PET-OMat-S (machine-learned potential) predicts that V3W2Al in P4/mmm has a ΔEf of -0.12 eV/atom.

DFT-r2SCAN predicts that Mg2Ir3Ge2 in R-3m has an absorption cross section per particle volume (C_abs/V) for a small sphere immersed in water, 400 to 700 nm of 17 μm²/μm³ and an absorption cross section per particle volume (C_abs/V) for a small sphere immersed in water, 700 to 1350 nm of 6.0 μm²/μm³.

DFT-r2SCAN predicts that La2SnO5 in Pnma has a hole effective mass along c of 3.1 m0, a hole mass along the a-axis of 6.8 m0 and an effective mass of holes in the b direction of 14 m0.

DFT-r2SCAN gives Ca7SnN6 in Ibam (at 300 K) a lattice thermal conductivity κL of 2.8 W/m·K, a κ_lat without phonon-isotope scattering of 2.9 W/m·K, a phonon thermal conductivity for a grain size of 100 nm of 2.3 W/m·K, a lattice heat diffusivity of 1.4 mm²/s, a CV of 2.06 MJ/(m³ K) and an anharmonic phonon line width in % of frequency (heat-capacity-weighted average) of 3.2.